Simulation summary

Q: What does r2SCAN meta-GGA give for VPO5 (vanadyl phosphate) (space group P-1, #2)?
A: The computed band gap E_g is 1.91 eV.

Q: What does r²SCAN and r²SCAN+rVV10 give for Sr4OCl6 (space group P63mc) (remark: signs depend on the cell's orientation)?
A: The ionic part of the EO coefficient r51 is -0.43 pm/V, the ionic part of the EO coefficient r33 is -0.23 pm/V and the ionic part of the EO coefficient r13 is -0.19 pm/V.

Q: What does vdW-DF-cx give for Ta8Te3 (space group R-3m, #166) (remark: doubtful: it includes the strain energy of another functional's geometry)?
A: The formation energy per atom is 0.39 eV per atom.

Q: What does r2SCAN meta-GGA give for HfRuZn4 (space group F-43m, #216)?
A: The average atomic basin volume of hafnium from Bader analysis is 13.8 Å3, the average atomic basin volume of ruthenium from Bader analysis is 20.0 Å3 and the average atomic basin volume of zinc from Bader analysis is 12.9 Å3.

Task: estimate the r2SCAN meta-GGA result for TaNbRu (space group P3m1, #156).
Answer: density of electronic states at ε_F 0.36 per eV per atom

Q: What does r2SCAN meta-GGA give for MnOs2B (space group R3m)?
A: The formation energy per atom is -0.09 eV per atom.

Q: What does r²SCAN+rVV10 give for Y3PTe2 (space group C2/m, #12) (remark: metallic, and in good metals electrons carry most of the heat)?
A: The bulk modulus divided by modulus of rigidity is 1.65, the longitudinal acoustic velocity is 4.80 km/s, the v_t is 2.78 km/s, the mean sound speed is 3.09 km/s, the θ_D is 307 K and the κ_L,min is 0.64 W/(m K).

Task: estimate the r2SCAN meta-GGA result for CoIr (space group R-3m, #166).
Answer: mean Bader charge on cobalt atoms 0.40 e and mean Bader charge on iridium atoms -0.40 e

Q: What does r2SCAN meta-GGA give for MgPdIn4 (space group I4/mcm, #140)?
A: The bulk modulus K is 64 GPa.

Task: estimate the DFT (PBEsol) result for Ni3Sn2Bi (space group Cmcm, #63).
Answer: electronic DOS in a window of about ±0.4 eV centered on the Fermi energy 0.509 states/eV per atom

Q: What does r²SCAN+rVV10 give for Ta6MoW4Fe (space group Imm2, #44)?
A: The electronic DOS in a window of about ±0.4 eV centered on the Fermi energy is 0.585 states/eV per atom.

Task: estimate the r²SCAN with spin–orbit coupling result for FeCoNi2 (space group I4/mmm, #139).
Answer: μ_orb of Co (spins ∥ c) 0.067 μ_B, μ_orb of Ni (spins ∥ c) 0.039 μ_B, Co orbital magnetic moment (spin quantization axis along a) 0.064 μ_B and Ni orbital magnetic moment (spin quantization axis along a) 0.034 μ_B